r2SCAN+U+rVV10 predicts that Cu8O32ReV7 (Cm) has a cell volume of 1034 Å³ and a number of atoms in the cell of 96. SevenNet-0+D3(BJ) (machine-learned potential) gives Cl5HSi2 (P21/c) a volume of the conventional unit cell (Z = 4) of 849.4 Å³. r2SCAN+D3(BJ) gives InSbSeTe2 (C2/m) a cell volume V of 609.0 Å³ and a number of formula units Z of 4. DFT-PBE predicts that InN6Sc5 (C2/m) has a unit-cell volume (Z = 2) of 282.9 Å³ and a volume per atom of 11.79 Å³. LAK predicts that CTaW (P3m1) has a unit cell volume (3 atoms) of 40.05 Å³ and a volume per atom of 13.35 Å³. DFT-HSE06 gives Zr2CuAl (P4/mmm) a unit cell volume (4 atoms) of 72.39 Å³. DFT-PBEsol predicts that rock-salt stannous selenide (Fm-3m) has a cell volume of 216.4 Å³, a number of formula units Z of 4 and a volume per atom of 27.05 Å³. PET-MAD-S 1.6 (machine-learned potential) gives AlCd2NS2 (Cmc21) a unit cell volume of 457.2 Å³ and a number of atoms in the cell of 24. PET-MAD-S 1.6 (machine-learned potential) predicts that beta-trisilicon tetranitride has a unit cell volume (Z = 2) of 145.5 Å³ and a volume per atom of 10.39 Å³. r2SCAN+rVV10 predicts that AlInLi2Se3Te (Pc) has a cell volume of 415.5 Å³, a number of atoms in the cell of 16 and a volume per atom of 25.97 Å³. DFT-r2SCAN predicts that GaSbO4 (P21/c) has a volume of the conventional unit cell of 129.8 Å³ and a number of atoms in the cell of 12. DFT-r2SCAN predicts that Nb4TaW (Cmmm) has a cell volume (Z = 2) of 211.0 Å³. DFT-PBE predicts that L12 Cu3Fe (Pm-3m) (remark: not the ground state) has a unit cell volume (Z = 1) of 48.97 Å³. DFT-PBE gives witherite (barium carbonate) (Pnma) a cell volume V (20 atoms) of 315.2 Å³. r2SCAN+rVV10 gives calcium difluoride (Pnma) a volume of the conventional unit cell (Z = 4) of 145.0 Å³. PBEsol+D3(BJ)-ATM gives BeSiP2 (I-42d) a volume of the unit cell (Z = 4) of 257.5 Å³.